DFT results

formula  symmetry  case  measured  theory  remark  calculated band gap [eV]
Ni4InGe3  Im-3m  -  -  PBEsol  -  0.0
PtAu  R-3m  -  Au0.5Pt0.5 (alloy): band gap 0 eV (metallic, no gap)  AM05  -  0.0
La2CuPtO6  P21/m  -  -  HSE06  -  2.2
K2CuRhCl6  Fm-3m  -  -  r²SCAN  -  0.6
BaCo2Si  Pmmn  -  -  PBEsol  -  0.0
TiO(SO4)·H2O  P-1  -  -  HSE06  -  4.5
RbLiRuCl6  P312  -  -  HSE06  -  1.7
LiGaGe2N4  I-4  -  -  HSE06  -  3.8
VFe4AlSi2  R3m  uniaxially strained by -2.4% along [0001]  -  PBEsol  -  0.0
C5H9NS2  P-1  -  -  HSE06  -  4.1
Zn2Hg2SSeTe2  Cmm2  -  -  PBEsol  -  0.0
Cs2Li14Pb3O14  Immm  -  -  r²SCAN  -  2.5
Hg2Cd2S3Se  P4/mmm  -  -  BEEF-vdW  -  0.0
CsVOBr3Cl  P1  -  -  HSE06  -  2.1
Li3TlRh2O6  C2/m  -  -  HSE06  -  2.9
Ce4AsP3  Pmmm  -  -  r2SCAN+rVV10  -  0.0
Sr2AlTaO6  P4/mmm  -  -  HSE06  -  2.5
Ag5BiS4  Pmmn  -  -  HSE06  -  0.8
CePm2SmN4  P2/m  -  -  r²SCAN  4f levels left out  0.0
Cs3Mo6O2(PO4)2(P2O7)4  P-1  -  -  HSE06  -  0.0
C12H14MnN4O14  P-1  under an applied pressure of 1 GPa  -  rVV10  -  0.0
RuOsBe2Ge2  P4mm  -  -  HSE06  -  0.7
HfTiCl6  P-31m  -  -  HSE06+D3(BJ)  doubtful  1.6
K3Sc3Se2STe3  Cm  [100] axis strained by +1.6%, remaining dimensions unchanged  -  HISS  -  2.0
LiAgF4  C2/c  -  -  HSE06  -  3.4
Ti3V10O16  R-3m  -  -  r2SCANh  -  1.4
Ba2P  Fd-3m  -  -  HSEsol  -  0.0
SrAgScTe3  C2/m  -  -  HSE06  -  0.8
VSI  Pnma  -  -  HSE06  -  1.1
Cd3Be2SSe4  R3m  -  -  r²SCAN  -  1.4
(11-20)-oriented CsCO3 surface  R-3c  film thickness 5.9 Å  -  r2SCAN+D3(BJ)  -  0.0
Y2Rh2Si  C2/c  -  -  HSE06  -  0.0